Computed values

r²SCAN predicts that tetragonal TiAu4 (space group I4/m) (+2.4% biaxial strain in the (110) plane, other dimensions held) has a lowest ω_opt(Γ) (< 0 if imaginary) of 54.40 1/cm.

r²SCAN gives tetragonal NaP7 (space group I4_1/acd) a cell volume per atom of 23.9 Å³/atom.

r²SCAN gives tetragonal Pt12AlSn3 (space group P4/mmm) an average imaginary part of the interband relative permittivity (800–2500 nm) of 23.

In the lab, CsAuCl3 (I4/mmm) shows a = 7.51, c = 10.89 Å (K7_6). HSE06 predicts that tetragonal CsAuCl3 perovskite (space group I4/mmm) has a unit-cell parameter a of 7.639 Å and a unit cell dimension c of 11.138 Å.

r2SCAN+rVV10 predicts that K4Tb3YS8 (space group R-3m) has a shortest Y–S bond length of 2.76 Å, a shortest Tb–S bond length of 2.77 Å and a shortest K–S bond length of 3.16 Å.

r²SCAN predicts that TiW2Ge6 (space group C222) has a cell volume per atom of 15.2 Å³/atom.

r²SCAN gives BaAg2In5 (space group Immm) a rigidity modulus of 24 GPa and an elastic modulus (E) of 61 GPa.

r²SCAN gives tetragonal Ni2Rh2AsP (space group P4mm) a worst-axis resistivity scaling figure of merit ρ0 × λ of 36.7 ×10⁻¹⁶ Ω m².

r²SCAN predicts that monoclinic Ca4Ag5Si3 (space group Cm) has a mean Ca Bader volume of 14.1 Å³, a mean Ag Bader volume of 25.2 Å³ and a mean Si Bader volume of 24.0 Å³.

r2SCAN+rVV10 gives triclinic C13H11N3O (space group P-1) a DOS effective mass md* of the conduction band of 4.8 m₀, a 300 K effective density of conduction-band states NC of 2.7e+20 cm⁻³, an energy offset of the second conduction band from the first of 0.11 eV, an effective mass of a hole (m*h) of 15 m₀, a hole DOS mass mdh of 9.7 m₀ and a valence-band effective DOS at 300 K of 7.5e+20 cm⁻³.

PBEsol predicts that trigonal MnCdSe2 (space group P-3m1) (1 + 1 superlattice) has a net spin moment of 1.23 μB per atom.

r²SCAN predicts that tetragonal Ba2MgGe2O7 (space group P-42_1m) has a direction-averaged coefficient of linear thermal expansion (CLTE) at 300 K of 8.5 ppm/°C, an average linear CTE (300–1000 K) of 9.6 ppm/°C, a fully quasi-harmonic thermal expansion coefficient at 300 K of 8.7 ppm/°C, a Grüneisen parameter γ at 300 K of 1.03, a rate of pressure rise with temperature at constant volume at 300 K of 2.0 MPa/K and a zero-point volume expansion of 0.65 % of volume.

r²SCAN predicts that monoclinic W3Al8 (space group C2/m) has an ωp of 0.85 eV, a square root of the mean-square Fermi velocity of 2.56 ×10⁵ m/s, a ρλ of 211 ×10⁻¹⁶ Ω m², a ħω_p,min of 0.65 eV, a maximum Drude plasma frequency of 1.03 eV and a product of resistivity and electron mean free path along the most favourable axis of 162 ×10⁻¹⁶ Ω m².

r²SCAN predicts that orthorhombic BaMg2Zn (space group Cmcm) has a rigidity modulus of 16.2 GPa, an elastic modulus (E) of 40.3 GPa, a transverse contraction ratio of 0.25, a density of 3.52 g/cm3, a B of 25.8 GPa and a universal anisotropy of 1.4.

r2SCAN+SOC gives trigonal Sc3YAl8 (space group P3m1) a D(E) averaged from about 0.4 eV below to about 0.4 eV above EF of 0.547 states/eV per atom.

r²SCAN predicts that monoclinic KYb(BH4)4 (space group C2/c) has a rigidity modulus of 3.4 GPa, an elastic modulus (E) of 8.6 GPa, a transverse contraction ratio of 0.26, a density of 1.82 g/cm3, a B of 5.9 GPa and a universal anisotropy of 0.95.

r²SCAN gives tetragonal Sr2Pt4GeAs3 (space group P-4m2) a calculated band-gap energy of 0.00 eV.

LDA gives rhombohedral Au2In2SnSb (space group R3m) a cell volume per atom of 23.7 Å³/atom.

r²SCAN predicts that the (100) facet of tetragonal Y5Ir3 (space group P4/ncc) (Y termination above Ir) has an average surface stress (fxx + fyy)/2 (positive in tension) of 0.0 N/m.

r2SCAN+rVV10 predicts that Na4In3SbSe8 (space group R-3m) has an EFG Vzz (In) of -0.71 ×10²¹ V/m², an electric field gradient asymmetry η at the indium nucleus of 0.53, a magnitude of the In quadrupole coupling constant of 13.2 MHz, an In NQR frequency ν_NQR (highest line) of 2.15 MHz, an EFG Vzz (Sb) of 1.04 ×10²¹ V/m² and an electric field gradient asymmetry η at the antimony nucleus of 0.00.

r²SCAN gives hexagonal Zr3NiRh2Zn3 (space group P-62m) a cell volume per atom of 16.3 Å³/atom.

a hydrogen-like model (on r2SCAN's band mass) predicts that C on S's site in Ge4Se3S (space group Pmn21) (remark: a hydrogen-like estimate) has an acceptor ionization energy ΔEA from the valence band edge of 0.00 eV and a deepest defect transition level, from the nearer of the VBM and CBM of 0.00 eV.

r²SCAN gives tetragonal CeCoSb2 (space group P4/nmm) a Fermi-level density of states g(EF) in the presence of SOC of 1.14 per eV per atom.

r2SCAN+rVV10 gives orthorhombic LiGeSbSe3 (space group Pmn2_1) an E_f of -0.53 eV atom⁻¹.

HISS predicts that trigonal SnPtS2Se2 (space group P-3m1) (-1% biaxial strain in the (0001) plane) has a calculated band-gap energy of 1.17 eV.

r2SCAN+rVV10 gives triclinic C12H10CdN6O3 (space group P-1) a DOS effective mass md* of the conduction band of 7.0 m₀, a 300 K effective density of conduction-band states NC of 4.7e+20 cm⁻³, an energy offset of the second conduction band from the first of 0.01 eV, an effective mass of a hole (m*h) of 16 m₀, a hole DOS mass mdh of 12 m₀ and a valence-band effective DOS at 300 K of 1e+21 cm⁻³.

r²SCAN gives cubic UOsGa3 (space group Pm-3m) a largest atomic magnetic moment of 2.13 Bohr magnetons, a Js of 0.08 T, an abs(P(EF)) of 7 % and an energy change from FM to the most stable non-FM ordering of -65 meV per magnetic atom.

PBEsol gives pyrochlore La2Ir2O7 a net spin moment of 0.00 μB per atom.

r²SCAN predicts that monoclinic Al2B5 (space group C2/m) has a density of 2.92 g/cm3, an energy above the lowest-energy combination of other phases of 24 meV atom⁻¹, a crystal binding energy relative to isolated atoms of 5.49 eV atom⁻¹ and a density of states at the Fermi energy of 0.14 per eV per atom.

r²SCAN gives rhombohedral SrNiF6 (space group R-3m) (at 8 GPa) a lowest ω_opt(Γ) (< 0 if imaginary) of -90.32 1/cm.

r²SCAN gives rhombohedral CuAlSe2 (copper aluminum diselenide) (space group R3m) a vibrational free energy F_vib at T = 50 K of 32 meV atom⁻¹, a vibrational free energy F_vib at T = 100 K of 27 meV atom⁻¹, a vibrational free energy F_vib at T = 298 K of -25 meV atom⁻¹, a vibrational free energy F_vib at T = 600 K of -164 meV atom⁻¹ and a vibrational free energy F_vib at T = 1000 K of -408 meV atom⁻¹.

AM05 predicts that monoclinic CdHgZn6Te8 (space group Cm) has a calculated band-gap energy of 0.74 eV.